Calculated properties

Crystal, Space group, Functional, Remark, Total magnetic moment [μB/formula unit]
CuNbWO₆, R3, DFT-HSE06, -, 0.00
TlFeMo₂O₈, Pnma, r2SCAN+U, -, 0.00
ThCu₂Bi₂, P3̄m1, DFT-r2SCAN, -, 0.00
pyrite-type tin dioxide, Pa3̄, DFT-r2SCAN, -, 0.00
La₂FeO₄, I4/mmm, DFT-r2SCAN, -, 0.00
CrPt₉Au₂, P4/mmm, DFT-HSE06, another spin order may be lower, 5.48
K₃CuGe₄, P4̄m2, DFT-PBE, -, 0.00
NaLa10Ru6Rh4Si8O, Amm2, DFT-r2SCAN, -, 0.47
defect chalcopyrite cadmium indium telluride, -, r2SCAN+rVV10, -, 0.00
Na₂Ti₃Cl₈, C2/m, r2SCAN+U, -, 2.00
Ac₃VN₅, I4/mcm, DFT-r2SCAN, -, 1.0
Na₂Ba₆Pd, Fm3̄m, optB86b-vdW, -, 0.00
La₁₆YIr₁₅O₄₈, P1̄, r2SCANh, -, 0.00
SrPdFeSb₂, F222, DFT-PBEsol, -, 0.00
Hf15Ti4C16As4, P63mc, r2SCAN+rVV10, -, 0.00
MgCdSiS₄, I4̄, r2SCAN+rVV10, -, 0.00
CoPtNi₃, I4mm, HISS, another spin order may be lower, 4.92
Ba₃MgPu₂O₉, P3̄m1, r2SCAN+U, -, 0.00
C14 Laves phase TiFe₂, -, DFT (LDA), -, 0.84
NaYO2, C2/c, DFT-r2SCAN, -, 0.00
olivine LiScGeO₄, -, DFT-r2SCAN, -, 0.00
Ca₃Ni₂Ge₃, Cmcm, DFT-r2SCAN, -, 0.00
Tl₄Ta₃WO₁₂, R3̄m, r2SCAN+rVV10, -, 0.00
MnUNS, P4/nmm, r2SCAN+rVV10, -, 2.0
Ba₂CaSnTe₄, P2/m, DFT-HSE06, -, 0.00
Ag₂MnSiSe₄, I4̄, mBEEF, -, 0.00
MoPt₂S₆, C2/m, optB88-vdW, another spin order may be lower, 1.81
Li3PrAs2, P-3m1, DFT-r2SCAN, 4f moments left out, 0.00
Na2CuFeO4, P2/m, DFT-HSE06, the magnetic order is undecided, 4.17
SrPt3Al2, P6/mmm, DFT-r2SCAN, -, 0.00
PdHf2S4, C2/m, DFT-r2SCAN, -, 0.00
LiNbO3-type ZnSnO3, R3c, DFT-r2SCAN, -, 0.00